Compound; Symmetry; Functional; Remark; Magnetic moment per atom [μB per atom]
rhombohedral RbPt2Te3; R-3m, no. 166; DFT-PBE; -; 0.00
H2O; Pca21; r²SCAN+rVV10; -; 0.00
rhombohedral Ba2BiPaO6; R-3, no. 148; DFT-r2SCAN; -; 0.00
trigonal Ni6Be5Si4; P31m, no. 157; DFT-r2SCAN; -; 0.00
orthorhombic LiBi; Pnma, no. 62; r²SCAN+rVV10; -; 0.00
tetragonal thorium nitride chloride; P4/nmm, no. 129; DFT-r2SCAN; -; 0.00
half-Heusler NbRhSn; -; DFT-PBE; -; 0.00
orthorhombic Cs2Cu3InS4; C222, no. 21; r²SCAN+rVV10; -; 0.00
rhombohedral zirconium(III) chloride; R-3c, no. 167; r²SCAN+D4; -; 0.25
monoclinic Fe2Cl3; Cm, no. 8; r²SCAN+U+rVV10; -; 0.00
Pt5InP; P4/mmm; DFT-r2SCAN; -; 0.00
tetragonal Pb4O(SO4)3; I-4, no. 82; DFT-PBE; -; 0.00
hexagonal ordered Zr0.5Ti0.5CrGe; P-62m, no. 189; DFT-r2SCAN; -; 0.63
triclinic CaGa2Br5Cl; P1, no. 1; r²SCAN+rVV10; -; 0.00
rhombohedral AuCrSe2; R-3m, no. 166; r²SCAN+rVV10; -; 0.00
hexagonal VMoN2; P6_3/mmc, no. 194; DFT-r2SCAN; -; 0.00
monoclinic ordered AlI1.5Br1.5; Cm, no. 8; rev-vdW-DF2; -; 0.00
CsBrF2; P4/mmm; DFT-r2SCAN; -; 0.00
tetragonal BaPtCd; P4/nmm, no. 129; DFT-r2SCAN; -; 0.00
MnNiAs2; P-3m1; DFT-r2SCAN; -; 0.00
orthorhombic sodium tantalum oxide; Pnma, no. 62; DFT-r2SCAN; -; 0.00
BaZnSi; P-6m2; DFT-r2SCAN; -; 0.00
monoclinic Nb2O2F3; C2/c, no. 15; DFT-r2SCAN; the magnetic order is undecided; 0.00
cubic Cs2NiPdF6; Fm-3m, no. 225; r²SCAN+U; -; 0.00
orthorhombic lanthanum orthotantalate; -; r²SCANh; -; 0.00
hexagonal Sc2MoB6; P6/mmm, no. 191; DFT-PBEsol; -; 0.00
rhombohedral TaVC2; R-3m, no. 166; DFT-PBEsol; -; 0.00
monoclinic K2SrZn2O4; C2/m, no. 12; DFT-r2SCAN; -; 0.00
trigonal Th2C7; P-3m1, no. 164; DFT-r2SCAN; -; 0.00
tetragonal FeMoCl4; I4/m, no. 87; r²SCAN+U+rVV10; -; 0.00
rhombohedral Y2CI2; R-3m, no. 166; r²SCAN+D4; -; 0.00
rhombohedral Cs2NaI; R-3m, no. 166; DFT-r2SCAN; -; 0.00